## InSiTe3 [R-3]
r2SCAN+rVV10 results
cell volume V (hexagonal axes): 939.0 Å³
number of formula units Z: 6

## zinc-blende GaP
GGA-PBEsol results
unit cell volume (Z = 4): 160.6 Å³
volume per atom: 20.07 Å³

## Rb2Ag2ThO4 [C2/m]
MACE-MPA-0 (machine-learned potential) results
unit-cell volume (Z = 2): 367.0 Å³

## Sn5Si3 [Pm]
MACE-MPA-0 (machine-learned potential) results
unit cell volume: 232.9 Å³
number of atoms in the cell: 8

## Fe<sub>4</sub>Ni<sub>2</sub>Pt [P4/mmm]
r²SCAN results
unit-cell volume (Z = 4): 339.9 Å³

## Y<sub>2</sub>O<sub>3</sub> [Pccn]
GGA-PBEsol results
volume of the unit cell: 288.4 Å³
number of formula units Z: 4

## AgZn<sub>2</sub>Al [Pmm2]
r²SCAN results
conventional cell volume: 61.28 Å³
number of atoms in the cell: 4

## CdSn<sub>2</sub>MgO<sub>4</sub> [Imm2]
MACE-MPA-0 (machine-learned potential) results
unit cell volume: 284.4 Å³
number of formula units Z: 2
volume per atom: 17.78 Å³